[GGA-PBE] gadolinium niobate (GdNbO4) [Cmmm, #65]: volume of the conventional unit cell = 166.5 Å³, number of atoms in the cell = 12
[GGA-PBEsol] rock-salt ScSb [Fm-3m]: unit cell volume = 196.1 Å³, number of formula units Z = 4